Simulation summary

## Fr2MnI6 (Fm-3m, #225)
r2SCAN+U+rVV10 results
closest Mn–I contact distance: 2.78 Å
closest Fr–I contact distance: 4.03 Å

## Na3In3CrO8 (R-3m, #166)
r2SCAN+U results
closest Cr–O contact distance: 1.96 Å
closest In–O contact distance: 2.16 Å
closest Na–O contact distance: 2.41 Å

## PbFePuO5 (C2/c, #15)
r2SCAN+U results
closest Fe–O contact distance: 1.88 Å
closest Pu–O contact distance: 2.11 Å
closest Pb–O contact distance: 2.39 Å

## Y8SnSb3Te4 (R-3m)
r2SCAN+rVV10 results
closest Y–Sn contact distance: 3.02 Å
closest Y–Sb contact distance: 3.04 Å
closest Y–Te contact distance: 3.13 Å

## Cs4CuSb2Br12 (C2/m, #12)
r2SCAN+rVV10 results
closest Cu–Br contact distance: 2.49 Å
closest Sb–Br contact distance: 2.64 Å
closest Cs–Br contact distance: 3.77 Å

## NbPdAl (I4mm, #107)
r²SCAN results
closest Pd–Al contact distance: 2.58 Å
closest Nb–Al contact distance: 2.81 Å

## BaSrZn2In2 (P-3m1)
r²SCAN results
closest Zn–In contact distance: 2.83 Å
closest Sr–Zn contact distance: 3.30 Å
closest Ba–In contact distance: 3.72 Å

## LaCH (C2/m)
r²SCAN results
minimum C–C interatomic distance: 1.30 Å
closest La–H contact distance: 2.44 Å